Computed values

Calculations on Sc4FeRh in C2/c with DFT (r2SCAN) yield a nearest neighbours (Sc–Fe) of 2.64 Å and a nearest neighbours (Sc–Rh) of 2.69 Å.
With r²SCAN+rVV10, we obtain for P2 Se1 in P2<sub>1</sub>/m (at 600 K) a median speed (heat carriers along the best direction) of 2.5 km/s and a median lifetime (heat carriers along the best direction) of 5.2 ps.
Calculations on Re1 S6 Se2 V3 in Imm2 (on the lattice of Ta3ReS6Se2) with PBEsol+DMFT yield a largest lasting moment of a d shell in the paramagnet of 0.626 μB, a largest instantaneous moment of a d shell of 1.873 μB and a mass enhancement of the quasiparticles of 1.629.
Calculations on D022 ZrAl3 in I4/mmm with HISS yield a lowest optical phonon at the zone centre (negative if imaginary) of 136.2 cm⁻¹.
With r²SCAN+rVV10, we obtain for the Co(0001)/spinel-structured ZnAl<sub>2</sub>O<sub>4</sub>(001) interface (remark: this method failed a lab check: a work of adhesion's change between two substrates) a work of separation of 1.06 J/m², a work of adhesion (at most twice the metal's surface energy) of 1.06 J/m² and a contact angle of 126 degrees.
Calculations on In1 Mg1 Pt2 in P4/mmm with DFT (r2SCAN) yield a colour CIELAB (L*) of 77, a colour CIELAB (a*) of 4, a colour CIELAB (b*) of -1 and a colour CIELAB (C*) of 5.
Calculations on Ni1 Pt2 Se6 in C2/m with r²SCAN+rVV10 yield an interband ε2 (3 eV) of 14 and an interband ε2 (5 eV) of 4.1.
Calculations on a vacant F site neighboring the H interstitial in fluorite calcium fluoride with hybrid DFT (HSE06) yield a net spin moment (charge +2) of 0 μB.
With DFT (r2SCAN), we obtain for Al1 Ca2 Rh2 in C2/c a nearest neighbours (Rh–Al) of 2.46 Å and a nearest neighbours (Ca–Rh) of 2.97 Å.
With r²SCAN+rVV10 shifted to the HSE06 gap, we obtain for C<sub>20</sub>H<sub>20</sub>O<sub>6</sub> in P-1 a refractive index at 589 nm (at 56° from a) of 1.55, a refractive index at 589 nm (at 36° from a) of 1.81 and a refractive index at 589 nm (at 29° from c) of 1.87.
Calculations on Ac1 Ba1 F8 K2 in I-4m2 with DFT (r2SCAN) yield a plasma frequency of 0.53 eV, a rms Fermi velocity of 0.35 ×10⁵ m/s, a resistivity times mean free path of 67.6 ×10⁻¹⁶ Ω m², a lowest plasma frequency of 0.41 eV, a highest plasma frequency of 0.58 eV and a resistivity times mean free path along best axis of 57.5 ×10⁻¹⁶ Ω m².
With DFT (r2SCAN), we obtain for Ba3 Ir4 Si16 in I4/mmm a states at the Fermi level per eV per atom of its element (Ba 5d) of 0.36, a states at the Fermi level per eV per atom of its element (Ir 5d) of 0.40 and a states at the Fermi level per eV per atom of its element (Si 3p) of 0.48.
With hybrid DFT (HSE06), we obtain for rubidium dibromoiodide (RbIBr<sub>2</sub>) in R-3m (-1.2% uniaxial strain along [0001]) (remark: doubtful) a hole mass (harmonic mean over directions) of 2.074 m_e.
With PET-MAD-S 1.6 (machine-learned potential), we obtain for Al1 B3 Ga1 N5 in R3m a volume of 7.8 Å³/atom.
Calculations on Ba5 Dy8 O21 Zn4 in I4/m with DFT (r2SCAN) yield a mean Bader basin volume (Ba) of 23.0 Å³, a mean Bader basin volume (Dy) of 13.0 Å³, a mean Bader basin volume (Zn) of 9.4 Å³ and a mean Bader basin volume (O) of 13.4 Å³.
Calculations on Ca1 O4 Ti2 in Cmcm with r²SCAN+U yield a quadrupole coupling size (Ti) of 7.54 MHz and a highest NQR line (Ti) of 1.61 MHz.
With HSE06 with spin–orbit coupling, we obtain for hole-type charge carriers in B3 H18 Li1 Mg1 N2 in P6<sub>3</sub>/m (remark: The holes are so heavy that they may hop rather than move in bands, which the calculation assumes) a Seebeck coefficient at 300 K (doping 1e+18 per cm³) of 704 μV/K, a Seebeck coefficient at 300 K (doping 1e+19 per cm³) of 507 μV/K, a Seebeck coefficient at 300 K (doping 1e+20 per cm³) of 315 μV/K and a Seebeck coefficient at 300 K (doping 1e+21 per cm³) of 157 μV/K.
With DFT (PBEsol), we obtain for Se1 Te6 Zn7 in R3m a lowest optical phonon at the zone centre (negative if imaginary) of 23.76 cm⁻¹, a mean lattice thermal conductivity at 300 K of 10.94 W/(m K), a lattice thermal conductivity across the c axis at 300 K of 11.13 W/(m K), a lattice thermal conductivity along the c axis at 300 K of 10.57 W/(m K) and a mean lattice thermal conductivity at 300 K with a single isotope of each element of 11.29 W/(m K).
Calculations on Ba1 Ca1 Si1 in P4/nmm (at 300 K) with DFT (r2SCAN) yield a frequency below which heat is carried (50%) of 55 cm-1 and a frequency below which heat is carried (90%) of 170 cm-1.
With r²SCAN+rVV10, we obtain for Hf(HPO<sub>4</sub>)<sub>2</sub>·H<sub>2</sub>O in P2<sub>1</sub>/c a mean on site force constant (Hf) of 423 N/m, a mean on site force constant (H) of 259 N/m, a mean on site force constant (P) of 1050 N/m and a mean on site force constant (O) of 421 N/m.
With DFT (r2SCAN), we obtain for Sc6AlBi2 in P-62m a quadrupole coupling size (Bi) of 62.2 MHz and a highest NQR line (Bi) of 10.4 MHz.
Calculations on Rh3 Sc2 Sn2 in R3m with DFT (r2SCAN) yield a states at Fermi level with spin-orbit coupling of 0.34 per eV per atom.
With r²SCAN+rVV10, we obtain for amorphous Y83Si17 oxynitride with 43% N (remark: a learned potential made the glass; this method failed its lab check; its conductivities tend to be low) a Allen-Feldman thermal conductivity (100 K) of 0.466 W/(m K), a Allen-Feldman thermal conductivity (150 K) of 0.628 W/(m K), a Allen-Feldman thermal conductivity (200 K) of 0.735 W/(m K), a Allen-Feldman thermal conductivity (250 K) of 0.806 W/(m K), a Allen-Feldman thermal conductivity (400 K) of 0.914 W/(m K) and a Allen-Feldman thermal conductivity (500 K) of 0.946 W/(m K).
Calculations on La1 Mn1 P2 V1 in I-4m2 with hybrid DFT (HSE06) (remark: doubtful) yield a net moment of 0.30 μB/atom.